Ta2NbC2Si (I4mm) by HSE06 -> unit-cell volume 167.0 Å³, number of atoms in the cell 12
zinc-blende BSb by PBEsol -> unit-cell volume 142.6 Å³, number of formula units Z 4
MgAg6 (I4/mmm) by PBEsol -> unit-cell volume 236.5 Å³, number of atoms in the cell 14, volume per atom 16.89 Å³
Ag3VSSe3 (R3m) by r²SCAN+rVV10 -> unit-cell volume (hexagonal axes) 659.7 Å³, number of atoms in the cell 24